Computed values

Formula; Theory; Remark; Dielectric layer mass density [g/cm3]; Gate dielectric optical permittivity ε_opt
a-ZnZrO₃–4H-SiC interface; r2SCAN; a learned potential made the glass; 5.281; 4.178
amorphous SmYO3 on 4H-SiC; r2SCAN; a learned potential made the glass; 5.979; 3.863
a-PScO₄–GaN interface; r2SCAN; a learned potential made the glass; 2.58; 2.66
a-Si₀.₆B₀.₄O₀.₇₂N₀.₇₂–GaN interface; r2SCAN; a learned potential made the glass; 2.276; 2.760
a-AlTaO₄–Ge interface; r2SCAN; "a learned potential made the glass; this method failed its lab check"; 5.260; 3.216
a-Y₀.₉Hf₀.₁O₁.₅₅–Ge interface; r2SCAN; "a learned potential made the glass; this method failed its lab check"; 5.398; 3.821
a-Zr₀.₆Mg₀.₄O₁.₃₇N₀.₁₅–InGaAs₂ interface; r2SCAN; "a learned potential made the glass; this method failed its lab check"; 4.588; 4.161
a-Hf₀.₉Sc₀.₁O₁.₉₅–GaP interface; r2SCAN; "a learned potential made the glass; this method failed its lab check"; 8.464; 4.087